Formula  Space group  System  Functional  Result
orthorhombic Y(HSeO3)(SeO3)·2H2O  No. 19  -  r²SCAN+rVV10  in-plane electron mass 5.2 m0; electron DOS mass m_de 7.5 m0; effective density of states in the conduction band at room temperature 5.2e+20 cm⁻³; energy separation to the next conduction band 0.00 eV; effective hole mass 6.4 m0; hole effective mass parallel to the layers 4.5 m0
orthorhombic MgCaBaTe3  No. 63  +1.5% biaxial strain in the (100) plane  DFT (LDA)  calculated minimum direct energy gap 1.608 eV
Rb4MnS4  P42/nmc  -  r²SCAN+rVV10  local magnetic moment on Mn 2.75 μ_B; local magnetic moment on S -0.03 μ_B
monoclinic ZnCo2B  No. 12  -  DFT (r2SCAN)  B_0 191 GPa